* H2 O8 Se2 Zn1 in #14, (001) surface plane, outermost layer O, subsurface H, O (out of SeO), Se (out of SeO), O and O: r²SCAN surface energy 0.30 J/m2
* Al4 Fe5 in #139, (210) surface plane: r²SCAN surface energy 1.97 J/m2